DFT results

trigonal Si3N4 (10-10)/CaP (10-10)
functional: r2SCAN+rVV10 with HSE06 band edges
barrier height for holes going from the film to the substrate: -1.51 eV
barrier height for electrons going from the substrate to the film: 3.61 eV

I-42d AgAlS2(110) on I4/mmm La2O2Te(102)
functional: r2SCAN+rVV10 with HSE06 band edges
barrier height for holes going from the film to the substrate: -1.14 eV
barrier height for electrons going from the substrate to the film: -0.565 eV

MgTe (11-20)/WO3 (001)
functional: r2SCAN+rVV10 with HSE06 band edges
barrier height for holes going from the film to the substrate: 1.89 eV
barrier height for electrons going from the substrate to the film: 3.34 eV

TlBr (110)/CaO2 (001)
functional: r2SCAN+rVV10 with HSE06 band edges
barrier height for holes going from the film to the substrate: 0.73 eV
barrier height for electrons going from the substrate to the film: -2.53 eV

I-4 Cu2ZnSnS4(100) on P63mc ZnO(11-20)
functional: r2SCAN+rVV10 with HSE06 band edges
barrier height for holes going from the film to the substrate: 1.86 eV
barrier height for electrons going from the substrate to the film: 0.67 eV

R-3 CrCl3(0001) on C2/m MnPS3(001)
functional: r2SCAN+rVV10 with HSE06 band edges
barrier height for holes going from the film to the substrate: -1.70 eV
barrier height for electrons going from the substrate to the film: -0.774 eV

P63mc BeO(10-10) on P6322 BaAl2O4(0001)
functional: r2SCAN+rVV10 with HSE06 band edges
barrier height for holes going from the film to the substrate: 0.00125 eV
barrier height for electrons going from the substrate to the film: 3.96 eV

SrZnO2 (100)/trigonal La2O3 (0001), lattice match 2
functional: r2SCAN+rVV10 with HSE06 band edges
barrier height for holes going from the film to the substrate: 1.37 eV
barrier height for electrons going from the substrate to the film: -0.0515 eV

RhF3 (0001)/CdAs2 (100)
functional: r2SCAN+rVV10 with HSE06 band edges
barrier height for holes going from the film to the substrate: -1.58 eV
barrier height for electrons going from the substrate to the film: 0.714 eV

AlGaAs2 (112) [zincblende (110)]/AlInP2 (100) [zincblende (110)], lattice match 4
functional: r2SCAN+rVV10 with dielectric-dependent hybrid r2SCAN band edges
remark: not checked against measurements
barrier height for holes going from the film to the substrate: 0.43 eV
barrier height for electrons going from the substrate to the film: -0.09 eV

Fm-3m BaF2(110) on R-3m CuCrO2(1-102)
functional: r2SCAN+rVV10 with HSE06 band edges
barrier height for holes going from the film to the substrate: -3.26 eV
barrier height for electrons going from the substrate to the film: 2.31 eV

BaS (100)/Na2S (110)
functional: r2SCAN+rVV10 with HSE06 band edges
barrier height for holes going from the film to the substrate: 0.188 eV
barrier height for electrons going from the substrate to the film: -0.333 eV

CdZnTe2 (001) [zincblende (100)]/Si (100), lattice match 2
functional: r2SCAN+rVV10 with HSE06 band edges
barrier height for holes going from the film to the substrate: -0.496 eV
barrier height for electrons going from the substrate to the film: -0.0820 eV

RuS2 (100)/SiGe (110)
functional: r2SCAN+rVV10 with HSE06 band edges
barrier height for holes going from the film to the substrate: -1.39 eV
barrier height for electrons going from the substrate to the film: -0.647 eV

Pna21 MgSiN2(010) on Pmc21 AlInN2(010) [wurtzite (10-10)]
functional: r2SCAN+rVV10 with HSE06 band edges
barrier height for holes going from the film to the substrate: 0.36 eV
barrier height for electrons going from the substrate to the film: 3.43 eV

MgF2 (100)/CsS (011)
functional: r2SCAN+rVV10 with HSE06 band edges
barrier height for holes going from the film to the substrate: -7.73 eV
barrier height for electrons going from the substrate to the film: -0.801 eV

Si3Ge (112) [diamond structure (110)]/CuGaS2 (110)
functional: r2SCAN+rVV10 with HSE06 band edges
remark: not checked against measurements
barrier height for holes going from the film to the substrate: 1.20 eV

K2O (110)/CdTe (110)
functional: r2SCAN+rVV10 with HSE06 band edges
barrier height for holes going from the film to the substrate: -0.969 eV
barrier height for electrons going from the substrate to the film: 0.955 eV

BaZnO2 (01-12)/BaZnOS (010)
functional: r2SCAN+rVV10 with HSE06 band edges
barrier height for holes going from the film to the substrate: -0.377 eV
barrier height for electrons going from the substrate to the film: 0.225 eV

BiFeO3 (11-20)/Cu3TaS4 (110)
functional: r2SCAN+rVV10 with HSE06 band edges
barrier height for holes going from the film to the substrate: -1.45 eV
barrier height for electrons going from the substrate to the film: -0.92 eV

InGaO3 (11-20)/BaZrO3 (100)
functional: r2SCAN+rVV10 with HSE06 band edges
barrier height for holes going from the film to the substrate: 0.427 eV
barrier height for electrons going from the substrate to the film: -0.955 eV

Sr4As2O (001)/Ag2ZnSnS4 (001)
functional: r2SCAN+rVV10 with HSE06 band edges
barrier height for holes going from the film to the substrate: 1.12 eV
barrier height for electrons going from the substrate to the film: 1.54 eV

LiBr (100)/Tb2O2Te (101), lattice match 2
functional: r2SCAN+rVV10 with HSE06 band edges
remark: 4f levels left out
barrier height for holes going from the film to the substrate: -2.66 eV
barrier height for electrons going from the substrate to the film: 1.71 eV

trigonal SiO2 (10-10)/GdAlO3 (001)
functional: r2SCAN+rVV10 with HSE06 band edges
remark: 4f levels left out
barrier height for holes going from the film to the substrate: -1.52 eV
barrier height for electrons going from the substrate to the film: -0.493 eV

F-43m CuI(110) on F-43m NbRuSb(110)
functional: r2SCAN+rVV10 with HSE06 band edges
barrier height for holes going from the film to the substrate: -0.562 eV
barrier height for electrons going from the substrate to the film: 1.00 eV

NaInSe2 (10-14)/ZnSe (110)
functional: r2SCAN+rVV10 with HSE06 band edges
barrier height for holes going from the film to the substrate: -0.48 eV
barrier height for electrons going from the substrate to the film: -1.04 eV

HfS3 (001)/Zn2PN3 (100)
functional: r2SCAN+rVV10 with HSE06 band edges
barrier height for holes going from the film to the substrate: -1.06 eV
barrier height for electrons going from the substrate to the film: -3.33 eV

CaZn2As2 (0001)/hexagonal MoTe2 (0001)
functional: r2SCAN+rVV10 with HSE06 band edges
barrier height for holes going from the film to the substrate: 0.898 eV
barrier height for electrons going from the substrate to the film: 0.903 eV

Ar (100)/PbClF (001)
functional: r2SCAN+rVV10 with HSE06 band edges
barrier height for holes going from the film to the substrate: -2.83 eV

Na2Te (110)/Ge (111), lattice match 3
functional: r2SCAN+rVV10 with HSE06 band edges
barrier height for holes going from the film to the substrate: -1.85 eV
barrier height for electrons going from the substrate to the film: 0.200 eV

P42/mnm MgF2(110) on I222 Ag2BaSnS4(001)
functional: r2SCAN+rVV10 with HSE06 band edges
barrier height for holes going from the film to the substrate: -5.98 eV
barrier height for electrons going from the substrate to the film: 2.33 eV

Ia-3 Gd2O3(110) on P-3m1 HfS2(0001)
functional: r2SCAN+rVV10 with HSE06 band edges
remark: 4f levels left out
barrier height for holes going from the film to the substrate: 0.55 eV
barrier height for electrons going from the substrate to the film: 4.10 eV